Calculated properties

Task: estimate the r²SCAN+U result for Mg3MoO6 (R-3).
Answer: total spin moment 0.00 μB per formula unit

Q: What does vdW-DF2 give for Fe2Ni (Cmmm) (remark: another spin order may be lower)?
A: The total spin moment is 5.67 μB per formula unit.